Simulation summary

r2SCAN+U gives LaBi₃Mn₈O₂₀ [Pm, #6] a bulk modulus of 149 GPa.